Computed values

MgGa2Se2S2 (#166), europium substitutional on magnesium
functional: HSE06 hybrid DFT
trap level Et − Ev (1+/0): 1.48 eV
trap depth Ec − Et (1+/0): 0.90 eV

Cd3ZnO4 (#31), promethium substitutional on cadmium, on the 2a site, fractional coordinates 0, 0.16, 0
functional: HSE06 hybrid DFT
remark: further charges may be stable; 4f levels left out
trap level Et − Ev (1+/0): 1.29 eV
trap depth Ec − Et (1+/0): 0.01 eV

Ba2Mg(BO3)2 (#166), hydrogen interstitial
functional: r2SCAN with HSE06 band edges
trap level Et − Ev (1+/1−): 3.37 eV
trap depth Ec − Et (1+/1−): 3.24 eV

AgBiSnTe3 (#11), tellurium vacancy, on the 2e position, fractional coordinates 0.73, 0.25, 0.98
functional: r2SCAN+rVV10 with HSE06 band edges
remark: further charges may be stable; By its imaginary polar vibration the perfect crystal would distort at 0 K, and these numbers are for the undistorted form
trap level Et − Ev (2+/0): 0.54 eV
trap depth Ec − Et (2+/0): 0.36 eV

InAlSb2 (#115), silicon substitutional on aluminum
functional: DD-RSH-CAM
trap level Et − Ev (1+/0): 1.21 eV

4H-tin(IV) sulfide, iron substitutional on tin
functional: HSE06 hybrid DFT
trap level Et − Ev (1+/0): 0.21 eV
trap depth Ec − Et (1+/0): 1.94 eV
trap level Et − Ev (0/1−): 1.43 eV
trap depth Ec − Et (0/1−): 0.72 eV

Ge4TeSe3 (R3m), interstitial H
functional: r2SCAN+rVV10 with HSE06 band edges
remark: further charges may be stable
trap level Et − Ev (1+/1−): 0.09 eV
trap depth Ec − Et (1+/1−): 0.28 eV

MgP2 (P43212), C on P's site, site 8b at 0.02 0.02 0.63
functional: HSE06 hybrid DFT
trap level Et − Ev (1+/0): 0.32 eV
trap depth Ec − Et (1+/0): 1.83 eV
trap level Et − Ev (0/1−): 0.96 eV
trap depth Ec − Et (0/1−): 1.20 eV

ZrP2S6 (P42/m), As on S's site, site 4j at 0.18 0.84 0
functional: HSE06 hybrid DFT
trap level Et − Ev (2+/1+): 0.08 eV
trap depth Ec − Et (2+/1+): 2.43 eV
trap level Et − Ev (1+/0): 1.23 eV
trap depth Ec − Et (1+/0): 1.27 eV
trap level Et − Ev (0/1−): 1.43 eV
trap depth Ec − Et (0/1−): 1.07 eV

SrY2Si3O10 (#2), hydrogen interstitial
functional: r2SCAN with HSE06 band edges
trap level Et − Ev (1+/1−): 4.45 eV
trap depth Ec − Et (1+/1−): 2.37 eV

Rb3AuGe4 (Pmmn), P on Ge's site, site 4f at 0.55 0.25 0.56
functional: HSE06 hybrid DFT
remark: further charges may be stable
trap level Et − Ev (1+/0): 1.25 eV
trap depth Ec − Et (1+/0): 0.06 eV

bixbyite indium sesquioxide, molybdenum substitutional on indium next to a hydrogen interstitial
functional: HSE06 hybrid DFT
trap level Et − Ev (4+/3+): 1.35 eV
trap depth Ec − Et (4+/3+): 1.25 eV
trap level Et − Ev (3+/2+): 2.00 eV
trap depth Ec − Et (3+/2+): 0.60 eV

SrSeO3 (strontium selenite) (#14), lithium substitutional on strontium
functional: DD-RSH-CAM
remark: further charges may be stable
trap level Et − Ev (0/1−): 1.67 eV
trap depth Ec − Et (0/1−): 5.94 eV

CsAs2Se3 (#62), chlorine substitutional on selenium, on the 4c site with fractional coordinates (0.09, 0.25, 0.59)
functional: DD-RSH-CAM
trap level Et − Ev (1+/0): 1.51 eV
trap depth Ec − Et (1+/0): 0.84 eV
trap level Et − Ev (0/1−): 1.52 eV
trap depth Ec − Et (0/1−): 0.83 eV

ZrSiO4 (zirconium orthosilicate) (#141), phosphorus substitutional on silicon next to a hydrogen interstitial
functional: PBE0
trap level Et − Ev (2+/0): 4.66 eV
trap level Et − Ev (0/2−): 6.22 eV

MgSiAsP (#9), iron substitutional on magnesium
functional: r2SCAN with HSE06 band edges
trap level Et − Ev (1+/0): 0.41 eV
trap depth Ec − Et (1+/0): 1.46 eV
trap level Et − Ev (0/1−): 1.65 eV
trap depth Ec − Et (0/1−): 0.21 eV

tetragonal rutile stannic oxide, nitrogen substitutional on oxygen next to a hydrogen interstitial
functional: PBE0
trap level Et − Ev (2+/1+): 0.88 eV
trap level Et − Ev (1+/0): 1.01 eV

La2MgZnTe5 (#36), nitrogen substitutional on tellurium, on the 4a site, fractional coordinates 0, 0.29, 0.02
functional: HSE06 hybrid DFT
remark: further charges may be stable
trap level Et − Ev (1+/1−): 0.08 eV
trap depth Ec − Et (1+/1−): 1.29 eV

4H-silicon carbide, aluminum substitutional on silicon next to a beryllium substitutional on silicon
functional: HSE06 hybrid DFT
remark: Al_Si–Be_Si(+1) may not be converged; at or just beyond a band edge in HSE06
trap level Et − Ev (1+/0): -0.07 eV
trap depth Ec − Et (1+/0): 3.21 eV

Sn2O(SO4) (P-421c), Sb on Sn's site, site 8e at 0.01 0.16 0.13
functional: HSE06 hybrid DFT
trap level Et − Ev (1+/1−): 3.13 eV
trap depth Ec − Et (1+/1−): 1.46 eV

Pb3GeO5 (#4), vanadium substitutional on germanium
functional: r2SCAN with HSE06 band edges
remark: further charges may be stable
trap level Et − Ev (1+/0): 2.39 eV
trap depth Ec − Et (1+/0): 0.92 eV

Cu3SbSe3 (Pnma), interstitial Sb
functional: HSE06 hybrid DFT
remark: further charges may be stable
trap level Et − Ev (3+/1+): 0.24 eV
trap depth Ec − Et (3+/1+): 1.08 eV
trap level Et − Ev (1+/0): 0.46 eV
trap depth Ec − Et (1+/0): 0.86 eV
trap level Et − Ev (0/1−): 0.61 eV
trap depth Ec − Et (0/1−): 0.71 eV

Ba3ZnPtO6 (#167), oxygen self-interstitial
functional: HSE06 hybrid DFT
trap level Et − Ev (1+/0): 0.39 eV
trap depth Ec − Et (1+/0): 3.92 eV
trap level Et − Ev (0/2−): 2.06 eV
trap depth Ec − Et (0/2−): 2.25 eV

Na2MgSi5O12 (#13), phosphorus substitutional on silicon, Wyckoff position 4g (0.2, 0.34, 0.46)
functional: r2SCAN with HSE06 band edges
trap level Et − Ev (1+/1−): 5.64 eV
trap depth Ec − Et (1+/1−): 1.36 eV

a-TiO2, tungsten substitutional on titanium, ⟨…⟩ over sites
functional: HSE06 hybrid DFT
remark: this method failed its lab check; a learned potential made the glass; the carrier often lies away from the defect
trap level Et − Ev (0/1−): 3.51 eV
trap depth Ec − Et (0/1−): 0.73 eV
trap level Et − Ev (1+/1−): 3.58 eV
trap depth Ec − Et (1+/1−): 0.66 eV

wurtzite ZnO (P63mc), C on O's site
functional: HSE06 hybrid DFT
trap level Et − Ev (4+/3+): 0.59 eV
trap depth Ec − Et (4+/3+): 1.94 eV
trap level Et − Ev (0/1−): 2.19 eV
trap depth Ec − Et (0/1−): 0.34 eV

Pb2B2O5 (P1), O vacancy, site 1a at 0.9 0.43 0.41
functional: r2SCAN with HSE06 band edges
remark: further charges may be stable
trap level Et − Ev (2+/0): 2.45 eV
trap depth Ec − Et (2+/0): 1.31 eV
trap level Et − Ev (0/1−): 3.31 eV
trap depth Ec − Et (0/1−): 0.45 eV
trap level Et − Ev (1−/2−): 3.32 eV
trap depth Ec − Et (1−/2−): 0.45 eV

lanthanum zirconate pyrochlore, cerium substitutional on lanthanum
functional: r2SCAN with HSE06 band edges
trap level Et − Ev (1+/0): 2.82 eV
trap depth Ec − Et (1+/0): 2.78 eV
trap level Et − Ev (0/2−): 4.64 eV
trap depth Ec − Et (0/2−): 0.96 eV
trap level Et − Ev (2−/3−): 4.95 eV
trap depth Ec − Et (2−/3−): 0.66 eV

wurtzite AlN (P63mc), Li on Al's site next to Si on Al's site
functional: r2SCAN meta-GGA
trap level Et − Ev (1+/0): 0.20 eV
trap level Et − Ev (0/1−): 0.89 eV

Sr2TiO(PO4)2 (#9), holmium substitutional on strontium, on the 4a site, fractional coordinates 0, 0.38, 0.5
functional: r2SCAN with HSE06 band edges
remark: further charges may be stable; 4f levels left out
trap level Et − Ev (1+/0): 3.45 eV
trap depth Ec − Et (1+/0): 1.09 eV

AgInTe2 (I-42d), Mg on In's site
functional: HSE06 hybrid DFT
trap level Et − Ev (0/1−): 0.03 eV
trap depth Ec − Et (0/1−): 0.96 eV

Ca2Al2O5 (dicalcium aluminate) (#69), calcium vacancy
functional: HSE06 hybrid DFT
trap level Et − Ev (1−/2−): 0.74 eV
trap depth Ec − Et (1−/2−): 4.42 eV